DFT results

According to r²SCAN, delafossite copper scandium oxide [R-3m, rhombohedral] has a total magnetic moment per formula unit of 0.00 μB.
According to r2SCANh, cesium lithium molybdate (CsLiMoO$_{4}$) [Cc, monoclinic] has a magnetic moment of 0.00 μB/formula unit.
At the r²SCAN level, GaCuMn$_{2}$ [P4/mmm, tetragonal] shows a net moment of 0.00 μB/formula unit.
At the r²SCAN level, diiron nitride (Fe$_{2}$N) [P-3m1, trigonal] shows a net moment of 0.00 μB/formula unit.
At the DFT-LDA level, Ge$_{2}$Fe$_{2}$O$_{5}$ [P-3m1, trigonal] (remark: another spin order may be lower) shows a magnetic moment per formula unit of 7.00 μB.
At the r²SCAN level, argyrodite Li$_{6}$O$_{5}$PBr shows a magnetic moment of 0.00 μB per formula unit.
At the r²SCAN level, In$_{15}$ScPb$_{8}$O$_{40}$ [Cm, monoclinic] shows a net moment of 0.00 μB per formula unit.
According to HSE, TiLa$_{4}$AsTe$_{2}$ [P2/m, monoclinic] (remark: another spin order may be lower) has a net moment of 4.85 μB/formula unit.